Computed values

When Br9Ge2MgRb3 (space group P-3m1, no. 164) is calculated with r2SCAN+rVV10, the distance to the convex hull is 37 meV per atom, the energy of cohesion is 3.09 eV atom⁻¹ and the volumetric mass density is 3.99 g cm⁻³.